When Ca2Ge [Pnma] (gap: own, wavelength: 589, thickness: 500) is calculated with r²SCAN, the calculated Kane energy parameter of the lowest vertical band-to-band transition is 0.00 eV.

We ran r²SCAN on CdGaAlS4 [I-4] (gap: G0W0, wavelength: 589, thickness: 500) and found that its calculated Kane energy parameter of the lowest vertical band-to-band transition is 8.34 eV.

When Pb4HfTi3O12 [I4mm] is calculated with r²SCAN, the calculated Kane energy parameter of the lowest vertical band-to-band transition is 0.04 eV.

We ran r²SCAN on AlSb [F-43m] and found that its calculated Kane energy parameter of the lowest vertical band-to-band transition is 18.22 eV.